According to HSE06, N on O's site next to Zn on Ga's site in InGaZnO4 [P2/m] (an ordered alloy) (remark: the host may rearrange around N_O–Zn_Ga(+4); N_O–Zn_Ga(+4) may not be converged; N_O(+5) may not be converged) has a complex binding energy (EF at the VBM, positive if bound) of 1.46 eV.
At the r2SCAN level, a La-on-Ca substitution neighboring an O-on-F substitution (LaCa–OF) in cubic calcium fluoride (remark: the host may rearrange around La_Ca–O_F(+2); the host may rearrange around O_F(+1)) shows a complex binding energy ((La_Ca-O_F)[2+] from La_Ca[+] + O_F[+], positive if bound) of -0.43 eV.
At the HSE06 level, an O-on-N antisite defect neighboring the H interstitial (O_N–Hᵢ) in disilicon dinitride oxide (Si₂N₂O) [Cmc2₁] (remark: O_N–H_i(+2) is lower with its parts further apart) shows a complex binding energy (EF at the VBM, positive if bound) of -1.05 eV.
According to HSE06, Re on W's site next to interstitial H in 2H-WS2 [P63/mmc] (remark: the donor level of Re_W is probably too deep) has a complex binding energy (EF at the VBM, positive if bound) of -0.42 eV, a complex binding energy (EF at the CBM, positive if bound) of 0.82 eV and a complex binding energy (neutral pair from neutral constituents, positive if bound) of 1.19 eV.
At the PBE0 level, a S-on-O substitution neighboring the Cu interstitial (S_O–Cuᵢ) in monoclinic hafnium oxide (remark: S_O–Cu_i(+6) may not be converged; a level of S_O–Cu_i may be missing) shows a complex binding energy ((S_O-Cuᵢ)[6+] from S_O[4+] + Cuᵢ[2+], positive if bound) of -1.39 eV.
According to HSE06, a B-on-Si substitution neighboring a Cl-on-C substitution (BSi–ClC) in 4H-silicon carbide [P6₃mc] has a complex binding energy (EF at the VBM, positive if bound) of 2.70 eV, a complex binding energy (EF at midgap, positive if bound) of 2.99 eV, a complex binding energy (EF at the CBM, positive if bound) of 1.31 eV and a complex binding energy (neutral pair from neutral constituents, positive if bound) of 4.40 eV.
According to HSE06, an In-on-Ga substitution neighboring a N-on-O substitution (InGa–NO) in monoclinic gallium oxide has a complex binding energy ((In_Ga-N_O)[+] from In_Ga[0] + N_O[+], positive if bound) of -0.11 eV, a complex binding energy ((In_Ga-N_O)[0] from In_Ga[0] + N_O[0], positive if bound) of -0.12 eV and a complex binding energy ((In_Ga-N_O)[-] from In_Ga[0] + N_O[-], positive if bound) of -0.04 eV.
At the r2SCAN level, Be on Ga's site next to Sn on In's site in CuAu-I ordered InGaAs2 [P-4m2] (an ordered alloy) (remark: Be_Ga–Sn_In(0) can rearrange into a lower defect) shows a complex binding energy ((Be_Ga-Sn_In)[0] from Be_Ga[-] + Sn_In[+], positive if bound) of 0.26 eV.